- Fe$_3$PtNi$_4$ (space group C2/m): LDA+SOC N(E) within ~0.2 eV of E$_F$ 0.922 states/eV per atom, maximum local spin moment 2.598 μ_B, maximum absolute m$_{orb}$ over all atomic sites 0.079 μ_B
- Ti$_2$W$_2$N$_3$ (space group I4/mmm): DFT-r2SCAN N(E) within ~0.2 eV of E$_F$ 0.333 states/eV per atom
- Ti2InAl3 (space group Cmmm): DFT-HSE06 N(E) within ~0.2 eV of E$_F$ 0.305 states/eV per atom
- OsPt$_4$Ni$_3$ (space group I4/mmm): BEEF-vdW N(E) within ~0.2 eV of E$_F$ 1.592 states/eV per atom, spin polarisation near the Fermi level -36.71 %, maximum local spin moment 0.651 μ_B
- PtCo3Ni (space group R3m), -0.75% uniaxial strain along [010]: DFT-r2SCAN N(E) within ~0.2 eV of E$_F$ 0.945 states/eV per atom, spin polarisation near the Fermi level -71.15 %, maximum local spin moment 1.956 μ_B
- ScHfAuZn (space group P4mm): DFT-PBEsol (remark: doubtful) N(E) within ~0.2 eV of E$_F$ 0.856 states/eV per atom, mean Fermi velocity ⟨v$_F$⟩ 2.708 10⁵ m/s
- TiSnO (space group P3m1): r2SCAN+rVV10 N(E) within ~0.2 eV of E$_F$ 0.431 states/eV per atom, mean Fermi velocity ⟨v$_F$⟩ 4.487 10⁵ m/s
- Co$_2$NiAl$_3$ (space group C2/m), -4.5% (001) biaxial strain, out-of-plane dimension fixed: BEEF-vdW N(E) within ~0.2 eV of E$_F$ 0.399 states/eV per atom, E$_{strained}$ − E$_{unstrained}$ 64.55 meV atom⁻¹, mean biaxial stress (tension positive) -20.81 GPa
- InGa2AsSb2 (space group P3m1): DFT (LDA) N(E) within ~0.2 eV of E$_F$ 0.082 states/eV per atom
- NbSnS$_2$Se$_2$ (space group R3m), pressure: 3 GPa: rev-vdW-DF2 N(E) within ~0.2 eV of E$_F$ 0.675 states/eV per atom
- alpha-TiCl3 (space group R-3), on the lattice of CrCl3: DFT (LDA) N(E) within ~0.2 eV of E$_F$ 0.650 states/eV per atom, spin polarisation near the Fermi level 99.39 %, maximum local spin moment 1.012 μ_B
- CaLa2Pt2 (space group P4/mbm), (101) surface, 14.4 Å film: DFT-PBEsol N(E) within ~0.2 eV of E$_F$ 0.889 states/eV per atom